DFT results

ZnNb2Se4 (space group No. 12) by DFT (r2SCAN) -> unit cell volume (Z = 2) 282.8 Å³, volume per atom 20.20 Å³
AgCuAl (space group P3m1) by PET-OMAD-S (machine-learned potential) -> unit cell volume 43.70 Å³, number of atoms in the cell 3, volume per atom 14.57 Å³
Y6SiTe3S2 (space group C2/m) by DFT (PBEsol) -> unit cell volume (Z = 2) 594.7 Å³, volume per atom 24.78 Å³
SnSiGe2 (space group No. 160) by DFT (PBEsol) -> unit cell volume (hexagonal axes) 594.4 Å³, number of formula units Z 6
ZnSiN2 (space group P3m1) by PET-OMat-S (machine-learned potential) -> unit cell volume (4 atoms) 43.12 Å³, volume per atom 10.78 Å³
Li2MgPd (space group Fm-3m) by DFT (r2SCAN) -> unit cell volume 242.9 Å³, number of atoms in the cell 16
NaIrAsO6 (space group P312) by DFT (r2SCAN) -> unit cell volume (Z = 1) 110.3 Å³, volume per atom 12.26 Å³
PtTh3H4O4 (space group No. 123) by DFT (r2SCAN) -> unit cell volume (Z = 1) 145.8 Å³
HfTi2C2 (space group No. 166) by DFT (r2SCAN) -> unit cell volume (hexagonal axes) 197.2 Å³, number of atoms in the cell 15
Pt5P2 (space group No. 15) by PET-OMAD-S (machine-learned potential) -> unit cell volume (Z = 4) 424.5 Å³
Rh3InPbS2 (space group No. 166) by DFT (r2SCAN) -> unit cell volume (hexagonal axes, 21 atoms) 385.8 Å³
rock salt YN by SevenNet-l3i5 (machine-learned potential) -> unit cell volume (8 atoms) 119.2 Å³, volume per atom 14.90 Å³
delafossite RhPdO2 by MACE-MPA-0 (machine-learned potential) -> unit cell volume (hexagonal axes, Z = 3) 151.3 Å³
MgFePd6 (space group Cmmm) by PET-OMat-S (machine-learned potential) -> unit cell volume (32 atoms) 483.4 Å³
WVTe4 (space group No. 8) by rVV10 -> unit cell volume 311.5 Å³, number of atoms in the cell 12
TiSnSi (space group No. 15) by DFT (PBEsol) -> unit cell volume 206.2 Å³, number of formula units Z 4, volume per atom 17.18 Å³
YGa2N3 (space group No. 156) by DFT (PBE) -> unit cell volume (Z = 2) 166.6 Å³
α-AlH3 by DFT (PBEsol) -> unit cell volume (hexagonal axes, 24 atoms) 191.4 Å³
HgZnSe2 (space group No. 164) by PBEsol+D3(BJ) -> unit cell volume 188.0 Å³, number of formula units Z 2
RhCoAl2 (space group No. 123) by DFT (PBE) -> unit cell volume (4 atoms) 50.38 Å³
MoNi2Cu (space group No. 139) by MACE-MPA-0 (machine-learned potential) -> unit cell volume (Z = 2) 98.36 Å³
MgNi4S6 (space group No. 148) by DFT (PBEsol) -> unit cell volume (hexagonal axes) 468.6 Å³, number of formula units Z 3
inverse perovskite Sr3GeO (space group No. 62) by r2SCAN+rVV10 -> unit cell volume (Z = 4) 508.4 Å³, volume per atom 25.42 Å³
SrAg2Al (space group No. 62) by DFT (r2SCAN) -> unit cell volume 367.7 Å³, number of formula units Z 4, volume per atom 22.98 Å³
Hf2TiBi (space group No. 63) by DFT (r2SCAN) -> unit cell volume (16 atoms) 357.5 Å³
cubic CoSe2 (space group No. 205) by DFT (PBEsol) -> unit cell volume (Z = 4) 188.2 Å³
NaLi3C2O6 (space group No. 164) by DFT (PBEsol) -> unit cell volume 129.0 Å³, number of formula units Z 1, volume per atom 10.75 Å³
tetragonal Sr2NiWO6 by MACE-MPA-0 (machine-learned potential) -> unit cell volume 256.8 Å³, number of atoms in the cell 20
ZrRh4Zn2In (space group No. 123) by DFT (r2SCAN) -> unit cell volume 120.7 Å³, number of atoms in the cell 8
BaZnP2O7 (space group No. 2) by r2SCAN0 -> unit cell volume 284.9 Å³, number of atoms in the cell 22
Sc4ZrN4 (space group No. 8) by DFT (r2SCAN) -> unit cell volume 233.1 Å³, number of atoms in the cell 18, volume per atom 12.95 Å³
SrTlGaP2 (space group No. 12) by PET-MAD-S 1.6 (machine-learned potential) -> unit cell volume (20 atoms) 502.7 Å³